With HSE06 hybrid DFT, we obtain for As on the P site in ordered Sr₀.₅Ca₀.₅P (P6̄2m) (crystallographic site 2e, x/a = 0, y/b = 0, z/c = 0.19) a (0/-) acceptor level above the valence band of 1.10 eV and a (0/-) acceptor level below the conduction band of 0.03 eV.

Calculations on S on the Br site in IrTe₆Br₃ (R3̄c) with HSE06 hybrid DFT (remark: further charges may be stable) yield a (+/0) donor level above the valence band of 0.05 eV, a (+/0) donor level below the conduction band of 1.61 eV, a (0/-) acceptor level above the valence band of 0.52 eV and a (0/-) acceptor level below the conduction band of 1.15 eV.

With r²SCAN+rVV10 with HSE06 band edges, we obtain for Te on the Cd site in ordered Mg₀.₇₅Cd₀.₂₅Te (P4̄m2) a (-/2-) double acceptor level above the valence band of 1.72 eV and a (-/2-) double acceptor level below the conduction band of 1.05 eV.

Calculations on a pair made of S on the O site and C on the O site in alpha-quartz SiO₂ (P3₂21) with r2SCAN meta-GGA (remark: C_O–S_O(-1) has rearranged away from the named sites; C_O–S_O(-2) has rearranged away from the named sites) yield a (-/2-) double acceptor level above the valence band of 4.30 eV.

Calculations on Li on Cd's site in Ag2CdSnS4 (Pc) with HSE06 hybrid DFT (remark: further charges may be stable) yield a (+/-) transition level above the valence band of 0.17 eV and a (+/-) transition level below the conduction band of 1.42 eV.

With r²SCAN with HSE06 band edges, we obtain for H in an interstitial position in beta-Bi₂O₃ a (+/0) donor level above the valence band of 2.67 eV and a (+/0) donor level below the conduction band of 0.00 eV.

With r²SCAN with HSE06 band edges, we obtain for a missing Te atom in ordered BeTe₀.₆Se₀.₄ (I4̄m2) (Wyckoff 4f, x = 0, y = 0.5, z = 0.64) a (2+/+) double donor level above the valence band of 1.14 eV, a (2+/+) double donor level below the conduction band of 1.52 eV, a (+/0) donor level above the valence band of 1.28 eV, a (+/0) donor level below the conduction band of 1.38 eV, a (0/-) acceptor level above the valence band of 2.41 eV and a (0/-) acceptor level below the conduction band of 0.25 eV.

With HSE06 hybrid DFT, we obtain for Sc on the Mg site in MgCu₂O₄ (I4₁/a) a (+/0) donor level above the valence band of 2.00 eV and a (+/0) donor level below the conduction band of 0.12 eV.

Calculations on a native Cu interstitial in emplectite (CuBiS₂) with r²SCAN+rVV10 with HSE06 band edges yield a (+/0) donor level above the valence band of 1.28 eV and a (+/0) donor level below the conduction band of 0.01 eV.

Calculations on a missing S atom in ZrBa₂S₄ (I4/mmm) (crystallographic site 4e, x/a = 0, y/b = 0, z/c = 0.16) with r²SCAN+rVV10 with HSE06 band edges (remark: further charges may be stable; The perfect crystal gains by a distortion that a defect or a carrier set off in another calculation, so it is probably unstable at 0 K, and these numbers are for the undistorted form) yield a (2+/+) double donor level above the valence band of 1.34 eV, a (2+/+) double donor level below the conduction band of 0.01 eV, a (+/0) donor level above the valence band of 1.35 eV and a (+/0) donor level below the conduction band of 0.00 eV.

Calculations on Li on Al's site next to Y on Al's site in wurtzite AlN (P63mc) with HSE06 hybrid DFT yield a (-/2-) double acceptor level above the valence band of 1.92 eV and a (-/2-) double acceptor level below the conduction band of 3.68 eV.

With HSE06 hybrid DFT, we obtain for Y on the In site in InMgYS₄ (Imma) (remark: further charges may be stable) a (2+/0) transition level above the valence band of 0.05 eV and a (2+/0) transition level below the conduction band of 1.67 eV.

Calculations on a missing O atom in BiYO₃ (R3c) with r²SCAN with HSE06 band edges (remark: further charges may be stable) yield a (2+/0) transition level above the valence band of 2.51 eV and a (2+/0) transition level below the conduction band of 1.79 eV.

Calculations on F on O's site in SnB4O7 (Pmn21) (site 2a at 0 0.77 0.34) with r²SCAN with HSE06 band edges yield a (+/0) donor level above the valence band of 4.15 eV and a (+/0) donor level below the conduction band of 0.64 eV.

Calculations on Si on the Al site in SnAlCuSe₄ (I4̄) with HSE06 hybrid DFT (remark: further charges may be stable) yield a (+/-) transition level above the valence band of 1.48 eV and a (+/-) transition level below the conduction band of 0.11 eV.

Calculations on N on the Te site in ordered ZnTe₀.₇₅Se₀.₂₅ (P4̄3m) with r²SCAN+rVV10 with HSE06 band edges yield a (0/-) acceptor level above the valence band of 0.08 eV and a (0/-) acceptor level below the conduction band of 2.00 eV.